* orthorhombic ZnDyRbTe3 (space group Cmcm), T = 300 K: r2SCAN+rVV10 phonon frequency at which cumulative κ_lat reaches 50% of the total 33 cm-1, phonon frequency at which cumulative κ_lat reaches 90% of the total 81 cm-1
* rhombohedral MoLiO2 (space group R-3m), T = 300 K: r2SCAN+U phonon frequency at which cumulative κ_lat reaches 50% of the total 114 cm-1, phonon frequency at which cumulative κ_lat reaches 90% of the total 403 cm-1
* cubic FeBiBa2O6 (space group Fm-3m), T = 300 K: r2SCAN+U phonon frequency at which cumulative κ_lat reaches 50% of the total 76 cm-1, phonon frequency at which cumulative κ_lat reaches 90% of the total 268 cm-1
* monoclinic SnFeLaSrO6 (space group Pc), T = 300 K: r2SCAN+U phonon frequency at which cumulative κ_lat reaches 50% of the total 52 cm-1, phonon frequency at which cumulative κ_lat reaches 90% of the total 185 cm-1
* orthorhombic In2Ba2O5 (space group Pmm2), T = 300 K: r²SCAN phonon frequency at which cumulative κ_lat reaches 50% of the total 48 cm-1, phonon frequency at which cumulative κ_lat reaches 90% of the total 244 cm-1
* hexagonal CsV3O12Se2 (space group P63), T = 600 K: r²SCAN phonon frequency at which cumulative κ_lat reaches 50% of the total 45 cm-1, phonon frequency at which cumulative κ_lat reaches 90% of the total 326 cm-1
* orthorhombic NiCr2B2 (space group Immm), T = 300 K: r²SCAN phonon frequency at which cumulative κ_lat reaches 50% of the total 137 cm-1, phonon frequency at which cumulative κ_lat reaches 90% of the total 235 cm-1
* trigonal PdCoTeO6 (space group P-31c), T = 600 K: r2SCAN+U phonon frequency at which cumulative κ_lat reaches 50% of the total 81 cm-1, phonon frequency at which cumulative κ_lat reaches 90% of the total 210 cm-1
* cubic Cr4MnAgS8 (space group F-43m), T = 600 K: r²SCAN phonon frequency at which cumulative κ_lat reaches 50% of the total 40 cm-1, phonon frequency at which cumulative κ_lat reaches 90% of the total 145 cm-1
* orthorhombic Li4CaB2O6 (space group Pnnm), T = 300 K: r²SCAN phonon frequency at which cumulative κ_lat reaches 50% of the total 63 cm-1, phonon frequency at which cumulative κ_lat reaches 90% of the total 191 cm-1
* FeCr2SeS3 (space group Cm), at 600 K: r²SCAN phonon frequency at which cumulative κ_lat reaches 50% of the total 60 cm-1, phonon frequency at which cumulative κ_lat reaches 90% of the total 158 cm-1
* α-FeNaO2, T = 300 K: r2SCAN+U phonon frequency at which cumulative κ_lat reaches 50% of the total 121 cm-1, phonon frequency at which cumulative κ_lat reaches 90% of the total 253 cm-1
* hexagonal ThRb2F6 (space group P-62m), T = 300 K: r²SCAN phonon frequency at which cumulative κ_lat reaches 50% of the total 48 cm-1, phonon frequency at which cumulative κ_lat reaches 90% of the total 211 cm-1
* monoclinic NiMg2O3 (space group C2/m), T = 300 K: r2SCAN+U phonon frequency at which cumulative κ_lat reaches 50% of the total 99 cm-1, phonon frequency at which cumulative κ_lat reaches 90% of the total 325 cm-1
* monoclinic Sn2MgK2S6 (space group C2/m), T = 300 K: r2SCAN+rVV10 phonon frequency at which cumulative κ_lat reaches 50% of the total 48 cm-1, phonon frequency at which cumulative κ_lat reaches 90% of the total 148 cm-1
* Rb2Nb3Cl9 (space group C2/m), at 300 K: r2SCAN+rVV10 phonon frequency at which cumulative κ_lat reaches 50% of the total 20 cm-1, phonon frequency at which cumulative κ_lat reaches 90% of the total 71 cm-1
* tetragonal RhNiTeO6 (space group P42nm), T = 600 K: r2SCAN+U phonon frequency at which cumulative κ_lat reaches 50% of the total 99 cm-1, phonon frequency at which cumulative κ_lat reaches 90% of the total 197 cm-1
* monoclinic Y3LaS6 (space group P21/m), T = 600 K: r²SCAN phonon frequency at which cumulative κ_lat reaches 50% of the total 49 cm-1, phonon frequency at which cumulative κ_lat reaches 90% of the total 124 cm-1
* rhombohedral LaCaNS (space group R3m), T = 600 K: r²SCAN phonon frequency at which cumulative κ_lat reaches 50% of the total 68 cm-1, phonon frequency at which cumulative κ_lat reaches 90% of the total 173 cm-1
* half-Heusler TbNiSb (space group F-43m), at 600 K: r²SCAN phonon frequency at which cumulative κ_lat reaches 50% of the total 73 cm-1, phonon frequency at which cumulative κ_lat reaches 90% of the total 141 cm-1
* Cr2VO5 (space group I41/amd), at 300 K: r2SCAN+U phonon frequency at which cumulative κ_lat reaches 50% of the total 99 cm-1, phonon frequency at which cumulative κ_lat reaches 90% of the total 250 cm-1
* rhombohedral HfSc3Rb3Se8 (space group R-3m), T = 600 K: r2SCAN+rVV10 phonon frequency at which cumulative κ_lat reaches 50% of the total 35 cm-1, phonon frequency at which cumulative κ_lat reaches 90% of the total 174 cm-1
* rhombohedral Ti7MnSr7BaO24 (space group R3m), T = 300 K: r2SCAN+U phonon frequency at which cumulative κ_lat reaches 50% of the total 176 cm-1, phonon frequency at which cumulative κ_lat reaches 90% of the total 381 cm-1
* rhombohedral Ni3MgF8 (space group R-3m), T = 600 K: r2SCAN+U+rVV10 phonon frequency at which cumulative κ_lat reaches 50% of the total 91 cm-1, phonon frequency at which cumulative κ_lat reaches 90% of the total 209 cm-1